1. Be2Mn (space group P63/mmc): GGA-PBEsol cell volume V 97.92 Å³, number of formula units Z 4